UH12C8O6 (space group #2)
functional: r²SCAN+rVV10
volume of the conventional unit cell: 238.9 Å³
number of atoms in the cell: 27

Ag8Pb (space group #139)
functional: PET-MAD-S 1.6 (machine-learned potential)
unit cell volume: 334.4 Å³
number of atoms in the cell: 18

spinel MgIn2O4
functional: r²SCAN+rVV10
unit-cell volume (Z = 8): 710.1 Å³

Eu3Bi2Te2S4 (space group #166)
functional: r²SCAN+rVV10
cell volume (hexagonal axes, Z = 3): 933.2 Å³